When LiZrCoSi (space group P-43m) is calculated with DFT-PBEsol, the E$_{form}$ is -0.4 eV/atom. We ran DFT-r2SCAN on AuCu3-type Pb$_3$Pu and found that its E$_{form}$ is -0.4 eV/atom. When Ca3As2 (space group P-3m1) is calculated with r2SCAN+rVV10, the E$_{form}$ is -1.4 eV/atom. We ran DFT-r2SCAN on orthorhombic BVO and found that its E$_{form}$ is -2.1 eV/atom. We ran MACE-MPA-0 (machine-learned potential) on AlGaPt$_2$Sr (space group I$\bar{4}$m2, tetragonal) and found that its E$_{form}$ is -0.9 eV/atom. When GaZn$_3$Ca$_2$ (space group Fmmm, orthorhombic) is calculated with DFT-r2SCAN, the E$_{form}$ is -0.4 eV/atom. We ran PBEsol+SOC on Ag$_5$Ca (space group P6/mmm, hexagonal) and found that its E$_{form}$ is -0.2 eV/atom. We ran DFT-PBEsol on Ca$_2$BN$_2$Cl (space group R$\bar{3}$m, rhombohedral) and found that its E$_{form}$ is -1.6 eV/atom. When NbBO4 (space group I41/amd) is calculated with DFT-r2SCAN, the E$_{form}$ is -2.8 eV/atom. When Sc2MoC3 (space group C2/m) is calculated with DFT-r2SCAN, the E$_{form}$ is -0.5 eV/atom. We ran r2SCAN+rVV10 on GeIrF$_8$ (space group Cc, monoclinic) and found that its E$_{form}$ is -2.1 eV/atom. When AmPuAl$_2$O$_6$ (space group I$\bar{4}$2m, tetragonal) is calculated with r2SCAN+U, the E$_{form}$ is -3.5 eV/atom. We ran DFT-r2SCAN on Pd$_2$CaSb$_2$ (space group P4/nmm, tetragonal) and found that its E$_{form}$ is -0.8 eV/atom. We ran r2SCAN+U on CuMgV2O6 (space group Amm2) and found that its E$_{form}$ is -2.2 eV/atom. When BiNaGeTe$_3$ (space group P3m1, trigonal) is calculated with r2SCAN+rVV10, the E$_{form}$ is -0.4 eV/atom. We ran DFT-PBEsol on GaIn$_3$N$_3$Sb (space group Pmm2, orthorhombic) and found that its E$_{form}$ is 0.1 eV/atom. We ran DFT-PBEsol on Hf3PtCu2 (space group P4/mmm) and found that its E$_{form}$ is -0.4 eV/atom. When AlNb$_2$C MAX phase is calculated with rev-vdW-DF2, the E$_{form}$ is -0.6 eV/atom. When Sc6GaN7 (space group Immm) is calculated with WC (remark: doubtful: it includes the strain energy of another functional's geometry), the E$_{form}$ is -2.0 eV/atom. We ran DFT-HSE06 on InTl$_2$Sc$_3$Se$_6$ (space group C2/m, monoclinic) (remark: doubtful: it includes the strain energy of another functional's geometry) and found that its E$_{form}$ is -1.4 eV/atom. We ran r2SCAN+rVV10 on TiKCsSeS$_2$ (space group C2/m, monoclinic) and found that its E$_{form}$ is -1.6 eV/atom. We ran r2SCAN+U on CrMgP$_2$O$_7$ (space group C2, monoclinic) and found that its E$_{form}$ is -2.6 eV/atom. We ran DFT-r2SCAN on TiSc$_2$Si (space group P4/nmm, tetragonal) and found that its E$_{form}$ is -0.5 eV/atom. We ran LAK on PtPdNi$_2$Si$_2$ (space group P4mm, tetragonal) (superlattice, 1/1 stacking) (remark: doubtful: it includes the strain energy of another functional's geometry) and found that its E$_{form}$ is -0.6 eV/atom.